DFT results

| compound | symmetry | method | remark | total magnetic moment [μB/formula unit] |
|---|---|---|---|---|
| La7PtNb24O72 | P1 | DFT (r2SCAN) | the magnetic order is undecided | 1.00 |